Calculated properties

According to HSE, KNi3(CO3)4 (R32) has a calculated band gap in one spin channel of 5.17 eV. At the HSE level, Mn3CrSe6 (R3) shows a calculated band gap in one spin channel of 2.28 eV. According to HSE, Sr3ScSn2O9 (P-3m1) has a calculated band gap in one spin channel of 5.13 eV. At the HSE level, Sr3YCo2O8 (Pm) shows a calculated band gap in one spin channel of 3.43 eV. At the HSE level, K2CrAs2 (Ibam) shows a calculated band gap in one spin channel of 3.08 eV. At the HSE level, K2Ta3WO12 (R-3m) shows a calculated band gap in one spin channel of 4.83 eV. At the HSE level, K3Sr(BO3)2 (P-3m1) shows a calculated band gap in one spin channel of 5.38 eV. According to HSE, AgMnP2Se6 (C2) has a calculated band gap in one spin channel of 2.44 eV.